Computed values

Within AM05, hexagonal Pd<sub>6</sub>Si<sub>2</sub>Ge (P-6) is found to have a volume of the conventional unit cell (9 atoms) of 126.9 Å³.
monoclinic auric chloride (AuCl<sub>3</sub>) (P2<sub>1</sub>/c) was studied in vdW-DF2, where its unit cell volume equals 459.8 Å³ and its number of formula units Z equals 4.
Within r²SCAN, TiGeO4 (P21/c) is found to have a volume of the conventional unit cell of 118.3 Å³ and a number of atoms in the cell of 12.
monoclinic ordered In<sub>0.5</sub>Al<sub>0.5</sub>P<sub>0.5</sub>As<sub>0.5</sub> (Pm) was studied in PBE, where its conventional cell volume equals 202.7 Å³ and its number of atoms in the cell equals 8.
Within r²SCAN+rVV10, rhombohedral Al<sub>3</sub>ZnMnSb<sub>3</sub>Te<sub>2</sub> (R3m) is found to have a unit-cell volume (hexagonal axes) of 880.2 Å³ and a number of atoms in the cell of 30.
orthorhombic Cu<sub>5</sub>Ru<sub>6</sub>Co (Immm) was studied in r²SCAN, where its unit-cell volume (Z = 2) equals 301.3 Å³.
tetragonal CrFeMnLaN<sub>4</sub> (I-4) was studied in r²SCAN, where its unit cell volume equals 194.6 Å³ and its number of atoms in the cell equals 16.
YCsSe2 (R-3m) was studied in PET-OMat-S+D3(BJ) (machine-learned potential), where its conventional cell volume (hexagonal axes) equals 380.4 Å³ and its number of atoms in the cell equals 12.
Within PBEsol, tetragonal Ir<sub>4</sub>NbMg<sub>3</sub> (I4/mmm) is found to have a unit cell volume of 477.5 Å³ and a number of atoms in the cell of 32.
monoclinic Pt<sub>2</sub>AlSi<sub>2</sub> (C2/m) was studied in r²SCAN+SOC, where its volume of the unit cell (10 atoms) equals 160.5 Å³.
tetragonal CdPtW (P4/nmm) was studied in MACE-MPA-0 (machine-learned potential), where its volume of the conventional unit cell (6 atoms) equals 102.3 Å³ and its volume per atom equals 17.05 Å³.
Within PBEsol, hexagonal Ga<sub>2</sub>MgBe<sub>9</sub> (P-62m) is found to have a conventional cell volume (Z = 1) of 132.8 Å³.
Within PET-MAD-S 1.6 (machine-learned potential), cubic In<sub>3</sub>La (Pm-3m) is found to have a cell volume of 106.4 Å³ and a number of atoms in the cell of 4.
Within r²SCAN, tetragonal FeCs<sub>3</sub>Br<sub>5</sub> (I4/mcm) is found to have a unit cell volume (36 atoms) of 1433 Å³.
LaSe2 (P4/nmm) was studied in r²SCAN, where its cell volume V (Z = 2) equals 155.2 Å³ and its volume per atom equals 25.87 Å³.
Within LDA, trigonal ordered Mg<sub>0.5</sub>Zn<sub>3.5</sub>SO<sub>3</sub> (P3m1) is found to have a unit cell volume of 209.1 Å³, a number of atoms in the cell of 16 and a volume per atom of 13.07 Å³.
Within r²SCAN+U, orthorhombic AlFeCsF<sub>6</sub> (Pnma) is found to have a conventional cell volume (Z = 4) of 525.2 Å³.
trigonal calcium digermanide (CaGe<sub>2</sub>) (P-3m1) was studied in r²SCAN, where its unit cell volume (3 atoms) equals 69.00 Å³ and its volume per atom equals 23.00 Å³.
tetragonal RhLa<sub>5</sub>Te<sub>4</sub> (I4/mmm) was studied in r²SCAN+rVV10, where its unit cell volume equals 650.2 Å³, its number of atoms in the cell equals 20 and its volume per atom equals 32.51 Å³.
Zr2MoCd (P4/mmm) was studied in r²SCAN+rVV10, where its unit cell volume equals 80.16 Å³ and its number of formula units Z equals 1.
tetragonal zinc orthosilicate (Zn<sub>2</sub>SiO<sub>4</sub>) (I-42m) was studied in MACE-MPA-0 (machine-learned potential), where its unit cell volume equals 180.4 Å³, its number of formula units Z equals 2 and its volume per atom equals 12.89 Å³.
Within HISS, AlB4NP4 (R3m) is found to have a conventional cell volume (hexagonal axes, Z = 3) of 354.4 Å³.
rock-salt tin antimonide was studied in PET-OMAD-S (machine-learned potential), where its cell volume V equals 225.0 Å³ and its number of formula units Z equals 4.
Within r²SCAN, WC-type hafnium monosulfide is found to have a unit cell volume of 34.20 Å³ and a number of atoms in the cell of 2.